Computed values

| crystal | symmetry | functional | result |
|---|---|---|---|
| Cu2ZrGa | Fm-3m | r2SCAN | electrons per atom (filled shells, Cu 3d) 9.7; band centre from the Fermi level (filled shells, Cu 3d) -3.94 eV; electrons per atom (filled shells, Zr 4d) 3.4; band centre from the Fermi level (filled shells, Zr 4d) -3.03 eV; electrons per atom (filled shells, Ga 4s) 1.2; band centre from the Fermi level (filled shells, Ga 4s) -7.67 eV |
| AuKRbAs | Ama2, #40 | r²SCAN+rVV10 | electrons per atom (filled shells, As 4s) 1.8; band centre from the valence band top (filled shells, As 4s) -9.94 eV; electrons per atom (filled shells, As 4p) 4.4; band centre from the valence band top (filled shells, As 4p) -1.60 eV |